{"formula": "Ca3AlN3", "sg": "Cmce", "xc": "r2SCAN meta-GGA", "rms displacement at 298 K (N, a) [Å]": 0.084, "rms displacement at 298 K (N, b) [Å]": 0.091, "rms displacement at 298 K (N, c) [Å]": 0.082}
{"formula": "Sr3SeO6", "sg": "P21/c", "case": "conduction-band electrons", "xc": "r2SCAN+SOC", "Seebeck coefficient at 900 K (doping 1e+18 per cm³) [μV/K]": -712, "Seebeck coefficient at 900 K (doping 1e+19 per cm³) [μV/K]": -514, "Seebeck coefficient at 900 K (doping 1e+20 per cm³) [μV/K]": -320, "Seebeck coefficient at 900 K (doping 1e+21 per cm³) [μV/K]": -144}
{"formula": "CsMo4O4(P3O10)(P2O7)2", "sg": "P-1", "xc": "r2SCAN+U", "electron effective mass [electron masses]": 46.00}
{"formula": "La4CoRu3Si4", "sg": "P-4m2", "xc": "r2SCAN meta-GGA", "interband ε2 (0.5 eV)": 26, "interband ε2 (0.75 eV)": 27, "interband ε2 (1 eV)": 26, "interband ε2 (1.25 eV)": 24, "interband ε2 (1.5 eV)": 17, "interband ε2 (2 eV)": 17}